{"formula": "MgO2V", "sg": "R-3m", "case": "T/K = 300", "xc": "r²SCAN+U", "frequency below which heat is carried in 100 nm grains (50%) [cm-1]": 197, "frequency below which heat is carried in 100 nm grains (90%) [cm-1]": 378}
{"formula": "MnPtSe4", "sg": "C2/m", "case": "T/K = 600", "xc": "r²SCAN+rVV10", "frequency below which heat is carried in 100 nm grains (50%) [cm-1]": 62, "frequency below which heat is carried in 100 nm grains (90%) [cm-1]": 114}
{"formula": "MgGeO3", "sg": "P21/m", "case": "at 600 K", "xc": "r²SCAN+rVV10", "frequency below which heat is carried in 100 nm grains (50%) [cm-1]": 124, "frequency below which heat is carried in 100 nm grains (90%) [cm-1]": 327}
{"formula": "Al2Si4O10(O2)", "sg": "P-1", "case": "at 300 K", "xc": "r²SCAN+rVV10", "frequency below which heat is carried in 100 nm grains (50%) [cm-1]": 138, "frequency below which heat is carried in 100 nm grains (90%) [cm-1]": 322}